Crystal, Space group, Method, Refractive index na (E ∥ a), nb, Index of refraction for c-polarized light
LiB6C, Amm2, DFT-r2SCAN, 2.920, 2.450, 2.601
Na2PtSe2, Cmc2_1, DFT-r2SCAN, 3.073, 2.169, 2.368